DFT results

Ga4Bi3As [R3m]
functional: r2SCAN+rVV10
D(EF): 0.069 per eV per atom

Ti2ZnO [Cmcm], (001) surface, 4.1 Å film
functional: PBEsol+DMFT
largest persistent d-electron local moment in the paramagnet: 0.401 μB
largest unscreened (instantaneous) d-shell local moment: 1.679 μB
quasiparticle mass renormalisation: 1.362

LaRuPtGa2 [P4/nmm, no. 129]
functional: r²SCAN
volume-specific absorption cross-section σ_abs/V of a small sphere in H₂O (400–700 nm): 19 μm²/μm³
volume-specific absorption cross-section σ_abs/V of a small sphere in H₂O (700–1350 nm): 4.4 μm²/μm³

Ca3Pd8Bi [R3m, no. 160]
functional: r²SCAN
N_3d(EF) of Ca in states/(eV·Ca atom): 0.20
N_4d(EF) of Pd in states/(eV·Pd atom): 0.58
N_6s(EF) of Bi in states/(eV·Bi atom): 0.030
N_6p(EF) of Bi in states/(eV·Bi atom): 0.99

zinc-blende GaP, V_P-Zn_Ga
functional: HSE06
remark: v_P can rearrange into a lower defect
complex binding energy (energy released on pairing) for Zn_Ga⁻ + V_P³⁺ -> (Zn_Ga-V_P)²⁺: 1.44 eV
complex binding energy (energy released on pairing) for Zn_Ga⁻ + V_P⁺ -> (Zn_Ga-V_P)⁰: 0.86 eV
complex binding energy (energy released on pairing) for Zn_Ga⁻ + V_P⁰ -> (Zn_Ga-V_P)⁻: 0.63 eV
complex binding energy (energy released on pairing) for Zn_Ga⁻ + V_P⁻ -> (Zn_Ga-V_P)²⁻: -0.08 eV

As(0001)/1L-WSSe (S side down) junction
functional: r2SCAN+rVV10
energy per unit area to separate the interface into unrelaxed slabs: 0.268 J m-2
equilibrium interlayer distance deq: 3.37 Å
contact work function: 4.35 eV
sheet-induced vacuum level shift: -0.665 eV

Fe6TeO12 [R-3, no. 148], transition: Néel
functional: HSE06 fit to orders
Curie-Weiss temperature from HSE06 energy mapping: -562 K

I4/mmm MoSi2(101) on R-3c AlF3(0001)
functional: r2SCAN+rVV10 with HSE06 band edges
remark: this method failed a lab check: a barrier's change between two metals on one substrate
n-type Schottky barrier height: 4.01 eV
p-type Schottky barrier height: 6.73 eV